First-principles data

| Crystal | Space group | System | Theory | Remark | Result |
|---|---|---|---|---|---|
| a-Si0.3333O0.6667 | - | C_O, site-averaged | r²SCAN | the same calculation in HSE06 failed its lab check; a learned potential made the glass | transition level ε(2+/1+) measured from the VBM 0.27 eV; transition level ε(1+/0) measured from the VBM 1.51 eV; acceptor ionization energy (0/1-) 4.26 eV; transition level ε(1-/2-) measured from the VBM 5.78 eV |
| Ti2MnLi2S6 | C2/m | - | r²SCAN | - | μ_Mn 4.16 Bohr magnetons; μ_Ti 0.16 Bohr magnetons |